When HgSi4 in Fmmm is calculated with DFT (PBEsol), the unit cell volume is 373.6 Å³ and the number of formula units Z is 4.

We ran r2SCAN meta-GGA on Mg3AlSbO7 in I4mm and found that its volume of the conventional unit cell is 269.0 Å³, its number of atoms in the cell is 24 and its volume per atom is 11.21 Å³.